First-principles data

PBE0 run on Ra16Lu8Ta7NbO48 [Fm-3m, no. 225] finished: crystallographic density Dx = 9.79 g/cm^3, energy relative to the most stable decomposition products = 0 meV per atom
r2SCAN run on LaYAg2As4 [P4mm, no. 99] finished: crystallographic density Dx = 7.15 g/cm^3
r2SCAN run on BaAl2Te4 [P4/nbm, no. 125] finished: crystallographic density Dx = 4.62 g/cm^3, energy relative to the most stable decomposition products = -71 meV per atom, cohesive energy = 3.70 eV atom⁻¹
r2SCAN+rVV10 run on Ir2OS3 [P2/m, no. 10] finished: crystallographic density Dx = 9.02 g/cm^3, energy relative to the most stable decomposition products = 126 meV per atom, cohesive energy = 5.08 eV atom⁻¹, D(EF) = 0.26 per eV per atom
r2SCAN run on PtIrTeSe3 [P2/m, no. 10] finished: crystallographic density Dx = 9.09 g/cm^3, energy relative to the most stable decomposition products = 40 meV per atom, cohesive energy = 4.17 eV atom⁻¹
r2SCAN+U run on KCo(HCO2)3 (potassium cobalt formate) [P6322, no. 182] finished: crystallographic density Dx = 2.13 g/cm^3
r2SCAN+U run on FeO (iron(II) oxide) [Immm, no. 71] finished: crystallographic density Dx = 5.84 g/cm^3 [lab value: FeO (wüstite, NaCl type, Fm-3m): density 5.7 g/cm³ (iron-deficient Fe1-xO)]
r2SCAN run on Sc4ZnAl3 [Im-3m, no. 229] finished: crystallographic density Dx = 3.55 g/cm^3, energy relative to the most stable decomposition products = -1 meV per atom, cohesive energy = 4.01 eV atom⁻¹, D(EF) = 0.42 per eV per atom